1. Cu2CoO3 (No. 59): r2SCAN+U F_vib(50 K) 57 meV per atom, F_vib(100 K) 55 meV per atom, F_vib(200 K) 45 meV per atom, F_vib(298 K) 26 meV per atom, F_vib(600 K) -68 meV per atom, F_vib(1000 K) -251 meV per atom
2. Ag(C4H4N2)(NO2) (No. 15): r2SCAN+rVV10 F_vib(50 K) 174 meV per atom, F_vib(100 K) 171 meV per atom, F_vib(200 K) 162 meV per atom, F_vib(298 K) 148 meV per atom, F_vib(600 K) 82 meV per atom, F_vib(1000 K) -45 meV per atom
3. Ag6(AsF6)F6 (No. 148): r2SCAN F_vib(50 K) 38 meV per atom, F_vib(100 K) 33 meV per atom, F_vib(200 K) 10 meV per atom, F_vib(298 K) -22 meV per atom, F_vib(600 K) -160 meV per atom, F_vib(1000 K) -402 meV per atom
4. AgCuF6 (No. 149): r2SCAN F_vib(50 K) 53 meV per atom, F_vib(100 K) 51 meV per atom, F_vib(200 K) 40 meV per atom, F_vib(298 K) 21 meV per atom, F_vib(600 K) -78 meV per atom, F_vib(1000 K) -265 meV per atom
5. Cs2SeCl6 (No. 225): r2SCAN+rVV10 F_vib(50 K) 24 meV per atom, F_vib(100 K) 17 meV per atom, F_vib(200 K) -9 meV per atom, F_vib(298 K) -46 meV per atom, F_vib(600 K) -204 meV per atom, F_vib(1000 K) -472 meV per atom
6. alpha-MnS (Fm-3m): r2SCAN F_vib(50 K) 32 meV per atom, F_vib(100 K) 29 meV per atom, F_vib(200 K) 11 meV per atom, F_vib(298 K) -17 meV per atom, F_vib(600 K) -147 meV per atom, F_vib(1000 K) -379 meV per atom
7. Ge2TeS (P21/m): r2SCAN F_vib(50 K) 22 meV per atom, F_vib(100 K) 15 meV per atom, F_vib(200 K) -11 meV per atom, F_vib(298 K) -50 meV per atom, F_vib(600 K) -211 meV per atom, F_vib(1000 K) -485 meV per atom
8. BiNiO3 (P-1): r2SCAN+U F_vib(50 K) 57 meV per atom, F_vib(100 K) 55 meV per atom, F_vib(200 K) 44 meV per atom, F_vib(298 K) 25 meV per atom, F_vib(600 K) -70 meV per atom, F_vib(1000 K) -254 meV per atom